Calculated properties

Calculations on hexagonal YGaO3 (P63cm) (at 600 K) with r²SCAN yield a cubic force at classical thermal amplitudes (% of harmonic) of 21, a 4ph percentage of the scattering rate of heat-carrying modes of 7 and a percentage contribution of tunneling to thermal conductivity of 17.
With r2SCAN+rVV10, we obtain for YbIn (110) (Pm-3m)/ZnGa2Se4 (100) (I-4) a shortest interatomic distance across the interface of 2.78 angstrom and an interfacial dipole of -1.47 eV.